Q: What does DFT (r2SCAN) give for BiP5 (P21/m)?
A: The unit cell volume (Z = 2) is 266.0 Å³.

Task: estimate the r2SCAN+rVV10 result for ScInO3 (R-3).
Answer: volume of the conventional unit cell (hexagonal axes, 30 atoms) 363.5 Å³